Calculated properties

Within r²SCAN, CaZn2Ga2 (I4/mmm) is found to have a wavelength (dip in reflectance) of 460 nm and a reflectance (dip in reflectance) of 52 %.
Within r²SCAN, RhPd2Sn4 (R-3m) is found to have a wavelength (dip in reflectance) of 700 nm and a reflectance (dip in reflectance) of 53 %.
Sc2MgZn2 (P4/mbm) was studied in r²SCAN, where its wavelength (dip in reflectance) equals 660 nm and its reflectance (dip in reflectance) equals 54 %.
Mn2Co2IrPtGa2 (P-4m2) was studied in r²SCAN, where its wavelength (dip in reflectance) equals 720 nm and its reflectance (dip in reflectance) equals 41 %.
CaCuMg6O8 (P4/mmm, tetragonal) was studied in r²SCAN+U, where its wavelength (dip in reflectance) equals 700 nm and its reflectance (dip in reflectance) equals 5 %.
Within r²SCAN, Mg3Ni4Ga2 (C2/m, monoclinic) is found to have a wavelength (dip in reflectance) of 430 nm and a reflectance (dip in reflectance) of 44 %.
Sc4BBr5 (C2/m, monoclinic) was studied in r²SCAN, where its wavelength (dip in reflectance) equals 470 nm and its reflectance (dip in reflectance) equals 17 %.
Within r²SCAN, TiTa3C4 (Pm-3m) is found to have a wavelength (dip in reflectance) of 420 nm and a reflectance (dip in reflectance) of 29 %.
V3MnFe2 (P4/mmm, tetragonal) was studied in r²SCAN, where its wavelength (dip in reflectance) equals 600 nm and its reflectance (dip in reflectance) equals 47 %.
ScMgZnGa (F-43m, cubic) was studied in r²SCAN, where its wavelength (dip in reflectance) equals 610 nm and its reflectance (dip in reflectance) equals 47 %.
La6Ir2TeSe3 (C2/m, monoclinic) was studied in r²SCAN+rVV10, where its wavelength (dip in reflectance) equals 750 nm and its reflectance (dip in reflectance) equals 21 %.
CaCu2Zn3 (P6/mmm) was studied in r²SCAN, where its wavelength (dip in reflectance) equals 420 nm and its reflectance (dip in reflectance) equals 35 %.
Hf3Ru2Pt (P4/mmm, tetragonal) was studied in r²SCAN, where its wavelength (dip in reflectance) equals 440 nm and its reflectance (dip in reflectance) equals 40 %.
Within r²SCAN, ScMgSb (P4/nmm, tetragonal) is found to have a wavelength (dip in reflectance) of 390 nm and a reflectance (dip in reflectance) of 38 %.
Within r²SCAN, La2TaIr3 (R-3m, rhombohedral) is found to have a wavelength (dip in reflectance) of 400 nm and a reflectance (dip in reflectance) of 47 %.
Within r²SCAN, La4PdPt3 (Pmm2) is found to have a wavelength (dip in reflectance) of 510 nm and a reflectance (dip in reflectance) of 41 %.
Within r²SCAN, TiCoNiSn (F-43m) is found to have a wavelength (dip in reflectance) of 640 nm and a reflectance (dip in reflectance) of 40 %.
HfTa2Nb (Immm, orthorhombic) was studied in r²SCAN, where its wavelength (dip in reflectance) equals 500 nm and its reflectance (dip in reflectance) equals 41 %.
Within r²SCAN, Ti4CuZn3 (P4/mmm) is found to have a wavelength (dip in reflectance) of 540 nm and a reflectance (dip in reflectance) of 48 %.
Y2NbRh5Zn2 (P4/mbm, tetragonal) was studied in r²SCAN, where its wavelength (dip in reflectance) equals 440 nm and its reflectance (dip in reflectance) equals 45 %.
Sr2Zn3In4Ga (P-4m2, tetragonal) was studied in r²SCAN, where its wavelength (dip in reflectance) equals 490 nm and its reflectance (dip in reflectance) equals 55 %.
La3RuI3 (P21/m, monoclinic) was studied in r²SCAN+rVV10, where its wavelength (dip in reflectance) equals 700 nm and its reflectance (dip in reflectance) equals 25 %.
Within r²SCAN, Ba2MgAg4Sn3 (P-4m2, tetragonal) is found to have a wavelength (dip in reflectance) of 410 nm and a reflectance (dip in reflectance) of 40 %.
Ba3Au3Zn8 (Immm, orthorhombic) was studied in r²SCAN, where its wavelength (dip in reflectance) equals 490 nm and its reflectance (dip in reflectance) equals 47 %.